Crystal	Space group	System	Method	Result
BaLaAu3	Cmcm, #63	-	DFT (r2SCAN)	ε′(633 nm) -2.2; imaginary part of the relative permittivity at 633 nm 11
BiInSe3	R3m, #160	-	DFT (r2SCAN)	fixed-lattice dE_CBM/dT at room temperature -0.22 meV/K; zero-point renormalization of the conduction band minimum at fixed lattice parameters -26 meV; electron–phonon renormalisation of the conduction band minimum at room temperature with fixed lattice parameters -80 meV
Ac2NiCoO6	R-3	-	r2SCAN+U	average QTAIM charge of Ni 1.38 e; average QTAIM charge of Co 1.63 e; average QTAIM charge of Ac 2.29 e; average QTAIM charge of O -1.27 e
AsSe2	C2	-	DFT (r2SCAN)	refractive index for light polarized at θ = 1° from z and φ = 0° from x 2.629; index of refraction for b-polarized light 3.274; refractive index na (E ∥ a) 3.539
CsBaNp2O7	P4/mmm, #123	-	r2SCAN shifted to the HSE06 gap	calculated offset of the absorption onset above the band gap 0.06 eV; optical absorption edge at 10 μm⁻¹ (direct transitions only) 2.38 eV; optical absorption coefficient for vertical transitions at a wavelength of 589 nm 0.00 per μm; ideal solar conversion efficiency of a 0.5 micron thick PV cell without phonon-assisted absorption 14.5 %
RhBr3	C2/m, #12	two-dimensional crystal, 1 layer	HSE06+D3	cleavage energy Ecl 0.17 J m⁻²
Cr3Ir	Pm-3n	-	rMS-RPBEl	mean density of states in a window of roughly ±0.2 eV centred on EF 1.421 states/eV per atom
Cr2InB	P6_3/mmc, #194	-	DFT (PBEsol)	calculated VBM–CBM gap 0.00 eV
TlAlF4	C2/c, #15	at 300 K	DFT (r2SCAN)	frequency below which phonons contribute 50% of κL in 100 nm grains 315 cm-1; frequency below which phonons contribute 90% of κL in 100 nm grains 505 cm-1
NbP2S8	P-4n2	-	DFT (r2SCAN)	distance to the convex hull 0.0 meV atom⁻¹; cohesive energy of the solid 3.88 eV atom⁻¹; D_calc 2.44 g/cc
RhSbTe	Pca2_1, #29	-	DFT (r2SCAN)	mean Bader atomic volume of rhodium 18.7 Å3; mean Bader atomic volume of antimony 22.6 Å3; mean Bader atomic volume of tellurium 25.7 Å3
ScZr2Cu	I4/mmm, #139	-	DFT (r2SCAN)	Cu NQCC (absolute value) 11.6 MHz; highest Cu NQR frequency 5.78 MHz